Computed values

According to r²SCAN, La<sub>3</sub>CoSi<sub>2</sub> (Pnma, orthorhombic) has a total magnetic moment of 0.00 μB/formula unit. At the r²SCAN level, CaNiAl<sub>4</sub> (Cmcm, orthorhombic) shows a magnetic moment of 0.00 μB per formula unit.